Simulation summary

- YbPb in P4/mmm, no. 123: r²SCAN net magnetization 0.00 μB per atom